{"compound": "KRhP", "space_group": "P4/nmm", "method": "vdW-DF3-opt2", "sliding energy barrier [meV/Å²]": 1.46, "interlayer sliding barrier (at the harder gap if there are two) [meV/Å²]": 1.46}